DFT results

RbYAuTe3 [Cmcm]; r2SCAN+rVV10; enthalpy of formation -1.07 eV atom⁻¹
ZnMgTeSe [R3m], Pm(Zn), in the growth that favours it most; r2SCAN+rVV10 with HSE06 band edges (remark: further charges may be stable); midgap formation energy 1.90 eV
SnBiCsCl6 [P312]; r2SCAN+rVV10; average Bader volume of Cs 40.0 Å3; average Bader volume of Bi 20.5 Å3; average Bader volume of Sn 22.7 Å3; average Bader volume of Cl 36.1 Å3
BaCrP2O8 [C2/m], at 600 K; r2SCAN+U; 50% thermal conductivity accumulation frequency 99 cm-1; 90% thermal conductivity accumulation frequency 411 cm-1
GaInZnCu4Mn [P4/mmm]; PBEsol+SOC; net magnetization 0.42 Bohr magnetons per atom
CuAgBaSiSe4 [I-4]; the study of doping limits (r2SCAN, against HSE06's band edges); p-type doping limit above the VBM -0.27 eV; EC − EF at the n-type doping limit 1.17 eV
Cu2SrGeSe4 [Ama2]; r²SCAN; cell volume per atom 23.9 Å^3/atom
SiSe2 [P63mc]; rVV10; lowest optical-branch frequency at the BZ center (negative for an imaginary mode) 24.82 cm-1
ScAgCaTe3 [C2/m]; r2SCAN+rVV10; zz component of the Ag electric-field-gradient tensor in its principal axis system -2.95 ×10²¹ V/m²; electric field gradient asymmetry η at the silver nucleus 0.63; zz component of the Ca electric-field-gradient tensor in its principal axis system 1.19 ×10²¹ V/m²; electric field gradient asymmetry η at the calcium nucleus 0.54; magnitude of e²qQ/h at the Ca site 1.17 MHz; maximum calcium nuclear quadrupole resonance (NQR) frequency 0.244 MHz
Au3Mg2Sc [P4/mmm]; r²SCAN; worst-axis resistivity scaling figure of merit ρ0 × λ 12.7 ×10⁻¹⁶ Ω m²
AgScS2 [C2]; vdW-DF3-opt1; directionally averaged hole effective mass (harmonic mean) 0.607 mₑ
Fm-3m SrO(100) on Fd-3m MgIn2S4(100); r2SCAN+rVV10 with HSE06 band edges; barrier height for holes going from the film to the substrate -0.268 eV; barrier height for electrons going from the substrate to the film 1.78 eV
La3GaO [C2/m]; r2SCAN+rVV10; elastic modulus c46 5.9 GPa
Au2KCs3AsP [Pm], +1% biaxial strain in the (001) plane; GGA-PBEsol; lowest optical-branch frequency at the BZ center (negative for an imaginary mode) 33.67 cm-1
orthorhombic IrSi; r²SCAN; crystal density 12.95 g/cc; energy relative to competing phases -29 meV atom⁻¹; cohesion energy 6.61 eV atom⁻¹; DOS(EF) 0.36 per eV per atom [measured: density 13.1 g/cm³]
AlGaF6 [R-3], Si(Al); r2SCAN with HSE06 band edges (remark: further charges may be stable); zero-phonon line energy E_ZPL for capture of a hole by the defect with charge 0 7.01 eV; lattice reorganization energy λ (h⁺ capture, initial q = 0) 2.36 eV; mean phonon energy ħω for hole capture at q = 0 64 meV; lower-bound Huang-Rhys factor for capture of a hole by the defect with charge 0 36.8; classical energy barrier for hole capture by multiphonon emission at charge 0 2.30 eV; luminescence peak if a centre of charge 0 captures a hole radiatively 4.65 eV
ScCoNiIn [F-43m]; r²SCAN; R(450 nm) 42 %; R(550 nm) 53 %; R(633 nm) 50 %; R(650 nm) 50 %
Na3Y2CrO6 [C2/m]; r2SCAN+U; zz component of the Y electric-field-gradient tensor in its principal axis system 8.79 ×10²¹ V/m²; electric field gradient asymmetry η at the yttrium nucleus 0.07; zz component of the Cr electric-field-gradient tensor in its principal axis system -0.44 ×10²¹ V/m²; electric field gradient asymmetry η at the chromium nucleus 0.09; magnitude of e²qQ/h at the Cr site 1.61 MHz; maximum chromium nuclear quadrupole resonance (NQR) frequency 0.806 MHz
Zn4Ag4La3 [Immm]; r²SCAN; La 5d PDOS at EF (states/eV/La atom) 1.51; La 4f PDOS at EF (states/eV/La atom) 0.16; Ag 4d PDOS at EF (states/eV/Ag atom) 0.051; Zn 3d PDOS at EF (states/eV/Zn atom) 0.011
Ag2KCs3As2 [Pm]; r2SCAN+rVV10; distance between the nearest silver and arsenic atoms 2.53 Å; distance between the nearest potassium and arsenic atoms 3.59 Å; distance between the nearest cesium and arsenic atoms 3.60 Å; distance between the nearest cesium and potassium atoms 3.63 Å; distance between nearest cesium atoms 3.73 Å
C14H10Cl4Fe2N8 [P21/c]; r2SCAN+rVV10; n(Fe 3d) per atom summed over filled states 6.2; centre of gravity of the occupied Fe 3d states with respect to the top of the valence band -3.32 eV; n(C 2p) per atom summed over filled states 2.4; centre of gravity of the occupied C 2p states with respect to the top of the valence band -6.47 eV; n(N 2p) per atom summed over filled states 3.2; centre of gravity of the occupied N 2p states with respect to the top of the valence band -6.16 eV
CuAu-type IrNb, -1% uniaxial strain along [100]; DFT-LDA; density of electronic states g(E) within roughly 0.2 eV on either side of the Fermi level 0.802 states/eV per atom; mean carrier speed at the Fermi energy 6.350 10⁵ m/s; total energy per atom referenced to zero strain 1.871 meV atom⁻¹; uniaxial stress (+ tensile, − compressive) -3.955 GPa
Sn2CaBa2Sb4 [C2/m]; r2SCAN+rVV10; enthalpy of formation -0.77 eV atom⁻¹
Rh3Nb [Pm-3m]; r²SCAN; phonon free energy Fph(50 K) 32 meV atom⁻¹; phonon free energy Fph(100 K) 29 meV atom⁻¹; phonon free energy Fph(200 K) 13 meV atom⁻¹; phonon free energy Fph(298 K) -14 meV atom⁻¹; phonon free energy Fph(600 K) -141 meV atom⁻¹; phonon free energy Fph(1000 K) -368 meV atom⁻¹